DFT results

## monoclinic cesium bismuth telluride in C2/m
vdW-DF2 results
unit-cell volume (Z = 8): 3742 Å³

## La3YO6 in Pm
MACE-MPA-0 (machine-learned potential) results
unit-cell volume: 159.1 Å³
number of atoms in the cell: 10

## AsS in Fm-3m
rev-vdW-DF2 results
unit-cell volume (8 atoms): 153.0 Å³

## monoclinic bismuth titanate
r2SCANh results
unit-cell volume: 486.4 Å³
number of atoms in the cell: 38

## triclinic C9H16N3O5P in P-1
r2SCAN+rVV10 results
unit-cell volume: 586.2 Å³
number of formula units Z: 2

## triclinic Ti3GaO8 in P-1
r2SCAN+U results
unit-cell volume: 276.0 Å³
number of atoms in the cell: 24

## orthorhombic Ni5Ge3 in Cmmm
DFT-PBE results
unit-cell volume: 195.9 Å³
number of formula units Z: 2
volume per atom: 12.24 Å³

## Sc4InAl2N7 in R3m
PET-MAD-S 1.6 (machine-learned potential) results
unit-cell volume (hexagonal axes, 42 atoms): 445.4 Å³
volume per atom: 10.60 Å³

## Pt4Pd3Al in Fmmm
SevenNet-l3i5 (machine-learned potential) results
unit-cell volume (Z = 4): 488.7 Å³

## tetragonal Ga2ZnPtBa in I-4m2
BLYP results
unit-cell volume (Z = 2): 241.4 Å³

## rhombohedral GaVF6 in R-3
CHGNet 0.3.0 (machine-learned potential) results
unit-cell volume (hexagonal axes): 310.5 Å³
number of atoms in the cell: 24
volume per atom: 12.94 Å³

## trigonal Ga2Sc3YN6 in P3m1
MACE-MPA-0 (machine-learned potential) results
unit-cell volume (12 atoms): 137.2 Å³

## tetragonal Ti6C2N in P42/mnm
DFT-r2SCAN results
unit-cell volume: 230.9 Å³
number of atoms in the cell: 18

## Sr2CuN2O8 in C2/m
DFT-r2SCAN results
unit-cell volume: 336.5 Å³
number of formula units Z: 2

## KMnBiCl6 in P312
DFT-PBEsol results
unit-cell volume (Z = 1): 268.7 Å³

## Ti2TcOs in Fm-3m
DFT-r2SCAN results
unit-cell volume (Z = 4): 234.7 Å³